PBEsol run on BeZn3S4 in No. 215 finished: unit cell volume (8 atoms) = 142.9 Å³
PET-OMat-S (machine-learned potential) run on V2FePt9 in P4/mmm finished: unit cell volume = 179.5 Å³, number of formula units Z = 1, volume per atom = 14.96 Å³
HSE06 run on Ta4AlW5 in No. 123 finished: unit cell volume (10 atoms) = 164.9 Å³, volume per atom = 16.49 Å³
PBEsol run on MnRh2Pd6 in No. 12 (remark: not the ground state) finished: unit cell volume (Z = 2) = 254.6 Å³, volume per atom = 14.14 Å³
r2SCAN run on α-uranium disilicide finished: unit cell volume = 224.5 Å³, number of formula units Z = 4, volume per atom = 18.71 Å³
vdW-DF3-opt2 run on rock-salt ZnO in Fm-3m finished: unit cell volume (8 atoms) = 79.10 Å³
r²SCAN+rVV10 run on Bi2NbO5 in No. 2 finished: unit cell volume = 973.4 Å³, number of formula units Z = 8, volume per atom = 15.21 Å³
r2SCAN run on Ti2Co2Ir2ZnIn in P-4m2 finished: unit cell volume (8 atoms) = 113.7 Å³
PBEsol run on Nb3V3Al2 in No. 107 finished: unit cell volume = 245.6 Å³, number of formula units Z = 2, volume per atom = 15.35 Å³
PBE+D3(BJ) run on ordered In0.5Ga0.5S0.5Se0.5 in No. 164 finished: unit cell volume = 201.8 Å³, number of atoms in the cell = 8, volume per atom = 25.23 Å³
WC run on cubic SrSnO3 in Pm-3m finished: unit cell volume (Z = 1) = 67.20 Å³
r2SCAN run on NbTc2Ge in No. 225 finished: unit cell volume = 239.2 Å³, number of formula units Z = 4
LDA run on IrCu4Al5 in No. 83 finished: unit cell volume = 126.8 Å³, number of formula units Z = 1
PBE run on beta-lithium gallate finished: unit cell volume = 178.3 Å³, number of formula units Z = 4
PBE run on Fe5CoSi5 in No. 12 finished: unit cell volume (44 atoms) = 503.8 Å³
r2SCAN run on BaPd2P2 in No. 123 finished: unit cell volume = 104.8 Å³, number of atoms in the cell = 5
SevenNet-0 (machine-learned potential) run on Y2MnFe3Ge4 in C222 finished: unit cell volume = 333.3 Å³, number of formula units Z = 2
SevenNet-0 (machine-learned potential) run on IrWO4 in No. 109 finished: unit cell volume (24 atoms) = 279.4 Å³
r²SCAN+rVV10 run on C18H20MnN4O8 in No. 2 finished: unit cell volume (51 atoms) = 464.6 Å³, volume per atom = 9.110 Å³
r²SCAN+U run on PbMn2F8 in No. 121 finished: unit cell volume = 296.8 Å³, number of formula units Z = 2
r2SCAN run on PtSi39 in No. 82 finished: unit cell volume = 1608 Å³, number of atoms in the cell = 80, volume per atom = 20.10 Å³
r²SCAN+rVV10 run on K3TlAs2 in No. 72 finished: unit cell volume = 808.3 Å³, number of atoms in the cell = 24
HSE06 run on Ti2TaAl5 in No. 47 finished: unit cell volume = 127.2 Å³, number of atoms in the cell = 8
r2SCAN run on Sr4TlSn3 in Pmm2 finished: unit cell volume = 282.0 Å³, number of atoms in the cell = 8